First-principles data

CsRuAs in P4/nmm; DFT-PBE; unit-cell volume (Z = 2): 217.3 Å³
Pd₂InSn in P4/mmm, #123; DFT-HSE06; unit-cell volume (Z = 1): 71.73 Å³